Computed values

Within r2SCAN+U, a substitutionally disordered alloy of Ru0.5Cr0.5O2 [P42/mnm] is found to have an energy of formation of -1.69 eV/atom.
Within r²SCAN, triclinic Rb2SiP4O13 [P-1] is found to have an energy of formation of -2.48 eV/atom.
tetragonal NaAgThBr6 [P42nm] was studied in r2SCAN+rVV10, where its energy of formation equals -1.55 eV/atom.
Within r²SCAN, hexagonal CaMgGa4 [P-6m2] is found to have an energy of formation of -0.40 eV/atom.
foordite (tin niobate) was studied in r2SCANh, where its energy of formation equals -2.59 eV/atom.
Within r²SCAN, orthorhombic Ba3Au2Sn3 [Cmcm] is found to have an energy of formation of -0.77 eV/atom.
oP10-iron tetraboride was studied in r²SCAN, where its energy of formation equals -0.09 eV/atom.
tetragonal La2Pt4In3Si [P-4m2] was studied in r²SCAN, where its energy of formation equals -0.88 eV/atom.